{"formula": "MgKCsBr4", "sg": "P21/m, no. 11", "xc": "r2SCAN+rVV10", "energy above hull [meV/atom]": 45, "cohesive energy [eV/atom]": 3.23, "density [g/cm³]": 3.42}
{"formula": "V2Mg3O8", "sg": "R-3m, no. 166", "xc": "r²SCAN", "energy above hull [meV/atom]": 19, "cohesive energy [eV/atom]": 5.68, "density [g/cm³]": 3.53, "expt.": "V2Mg3O8 (orthorhombic, Cmce): density 3.473 g/cm³ (calculated from unit cell, X-ray)"}
{"formula": "C17H16OS", "sg": "P-1, no. 2", "xc": "r2SCAN+rVV10", "energy above hull [meV/atom]": 154, "cohesive energy [eV/atom]": 5.05, "density [g/cm³]": 1.37}
{"formula": "CsHo2Ag3Te5", "sg": "Cmcm", "xc": "r2SCAN+rVV10", "remark": "4f levels left out", "energy above hull [meV/atom]": 0.0, "density [g/cm³]": 7.02, "formation energy with spin-orbit coupling [eV/atom]": -1.023}